Simulation summary

ordered GeBr0.5Cl1.5 (space group P2_1) by optB88-vdW → magnetic moment 0.00 μB per atom
lead hydroxide (space group Pna2_1) by r²SCAN+rVV10 → density 6.07 g/cm³, energy above competing phases 63 meV/atom, cohesive energy 3.78 eV/atom; vs lab value: Pb(OH)2 (phase not stated): density 5.69 g/cm³